Meep, on r2SCAN predicts that Zr10Al9C16 in P6_3/mmc has a pass-axis transmittance of the wire grid at 248 nm of 41 %.